According to r2SCAN+rVV10, Bi3Sb5O12 (I-43m) has a net magnetic moment of 0.00 μB/formula unit.